First-principles data

We ran r2SCAN on Au1 O1 Ti2 Zr1 (P4/mmm) and found that its O 2p electron count per atom (filled states) is 4.9 and its O 2p-band center vs. E_F (occupied states) is -7.89 eV.